According to r2SCAN, WFe4Pt (space group F-43m) has a bulk modulus K of 205 GPa.
According to r2SCAN, tetragonal InCrTi₂ (space group P4/mmm) has a bulk modulus K of 122 GPa.
According to r2SCAN+rVV10, C8H10BrN3O2 (space group Cc) has a bulk modulus K of 20 GPa.
At the PET-OMAD-S (machine-learned potential) level, rhombohedral Al₄CdP₄Se (space group R3m) shows a bulk modulus K of 76 GPa.
According to r2SCAN, tetragonal Cu₆SrGe₂ (space group P4/mmm) has a bulk modulus K of 93 GPa.
At the r2SCAN level, W2Cr3Fe (space group R-3m) shows a bulk modulus K of 275 GPa.
At the r2SCAN level, orthorhombic Al₂Pt₃Rh (space group Pmc2₁) shows a bulk modulus K of 226 GPa.
According to PBEsol, tetragonal LiCsO (space group P4/nmm) has a bulk modulus K of 16 GPa.
At the r2SCAN+rVV10 level, monoclinic MgSb₂S₄ (space group C2/m) shows a bulk modulus K of 27 GPa.
According to r2SCAN, CaIrF6 (space group R-3) has a bulk modulus K of 15 GPa.
At the LDA level, cubic CdNiMg₂ (space group Fm-3m) (on the lattice of Mg2NiCu) shows a bulk modulus K of 153 GPa.
According to PET-OMat-S (machine-learned potential), rhombohedral Hg₆Pd (space group R-3m) has a bulk modulus K of 11 GPa.
At the r2SCAN+rVV10 level, triclinic C₂₀H₂₀Br₄I₂N₄ (space group P-1) shows a bulk modulus K of 14 GPa.
According to r2SCAN, Cr2MnPd9 (space group P4/mmm) has a bulk modulus K of 168 GPa.
According to PBEsol, trigonal Mg₃Cd₃S₄Se₂ (space group P3m1) has a bulk modulus K of 56 GPa.
At the r2SCAN level, hexagonal Zn₂Zr (space group P6₃/mmc) shows a bulk modulus K of 115 GPa.
At the r2SCAN level, tetragonal GaZn₂BaGe (space group I4mm) shows a bulk modulus K of 57 GPa.
According to r2SCAN, NaCu3Ru4O12 (space group Im-3) has a bulk modulus K of 237 GPa.
According to PBEsol, tetragonal Cu₂RhTi (space group I4/mmm) has a bulk modulus K of 194 GPa.
According to r2SCAN, Sc6Pt5Ag (space group Immm) has a bulk modulus K of 139 GPa.
According to r2SCAN, orthorhombic AuRhY₂ (space group Amm2) has a bulk modulus K of 96 GPa.
According to r2SCAN, rhombohedral Sr₂NF (strontium nitride fluoride) (space group R-3m) has a bulk modulus K of 61 GPa.
According to r2SCAN+rVV10, orthorhombic Sn₃TeSe₂ (space group Pnma) has a bulk modulus K of 28 GPa.
At the r2SCAN level, tetragonal Ir₆TaHf (space group P4/mmm) shows a bulk modulus K of 325 GPa.